Formula  Space group  Theory  Remark  Result
La4MgAgZn2  R-3m  r2SCAN meta-GGA  -  density of states at the Fermi energy 0.95 per eV per atom
monoclinic InGaP₂O₈  C2  GGA-PBEsol  -  lowest zone-center optical phonon frequency (negative if imaginary) 61.18 cm^-1
Sc2IrPtGa4  Amm2  r2SCAN meta-GGA  -  energy width ΔE of the hyperbolic window 0.00 eV; average interband contribution to Im(ε) in the 800–2500 nm range 27
rhombohedral Cs₂RbInF₆  R3̄  GGA-PBEsol  without LO-TO splitting  highest optical phonon frequency at Γ 475 cm^-1
alpha-NiAs₂  -  r2SCAN meta-GGA  -  first-neighbor distance r(Ni–As) 2.36 angstrom
PdNb2O6  C2/c  r2SCAN meta-GGA  -  energy offset between the first and second valence bands 0.00 eV
cubic MgS₂  Pa3̄  r2SCAN meta-GGA  -  energy above the ground-state hull 5 meV atom⁻¹; atomisation energy per atom 3.65 eV per atom; calculated density 2.58 g/cm³
hexagonal Ti₄InSiN₂  P6̄m2  r2SCAN meta-GGA  -  Ti-3d N(E_F) per eV per Ti atom 0.90; In-5s N(E_F) per eV per In atom 0.008; In-5p N(E_F) per eV per In atom 0.13; Si-3p N(E_F) per eV per Si atom 0.21; N-2p N(E_F) per eV per N atom 0.048
tetragonal ZrAl₃ (001) on top of L10 NbIr (110)  -  r2SCAN+rVV10  -  work of interfacial separation 5.71 J/m²; closest atomic contact across the interface 2.63 angstrom; ΔΦ (ZrAl₃ relative to NbIr) -0.45 eV
monoclinic Hg₂SnS  P2₁/m  r2SCAN+rVV10  -  mean Bader basin volume V_Bader of Hg 26.4 Å³; mean Bader basin volume V_Bader of Sn 22.7 Å³; mean Bader basin volume V_Bader of S 26.5 Å³
TiNi2Ru  P4/mmm  r2SCAN meta-GGA  -  L* (CIELAB colour) 85; CIE a* -1; colour coordinate b* 0.00; C* (CIELAB color) 1
triclinic Rb₃Fe₂I₈  P1  HSE06 hybrid DFT  -  calculated E_gap 1.39 eV
orthorhombic NbPt₂Cu  Pmmn  r2SCAN meta-GGA  -  bare plasma frequency ω_pl 3.96 eV; rms electron group velocity at E_F 4.58 ×10⁵ m/s; ρλ 15.2 ×10⁻¹⁶ Ω m²; minimum plasma frequency 3.77 eV; maximum Drude plasma frequency 4.23 eV; ρ_0λ along the best axis 14.4 ×10⁻¹⁶ Ω m²
monoclinic CaAc₄S₇  Cm  r2SCAN+rVV10  -  E_form -2.48 eV per atom
orthorhombic Ta₂SbO₇F  Cmmm  SCAN+rVV10  -  E_form -2.71 eV per atom
IrGaAl2  Cmcm  r2SCAN meta-GGA  -  shear modulus 36.9 GPa; Young's modulus of elasticity 101 GPa; lateral contraction ratio ν 0.37; calculated density 8.15 g/cm³; bulk modulus 130 GPa; A^U 6.2